Compound  Symmetry  Functional  Bulk modulus B [GPa]
Ca₃ZnN₂O  P4/mmm  MACE-MPA-0+D3(BJ) (machine-learned potential)  85
gadolinium tungstate  Pbcn  r²SCAN+U  34
NbWS2Se2  P-3m1  rVV10  54
MgHgSeTe  Cm  DFT-PBEsol  42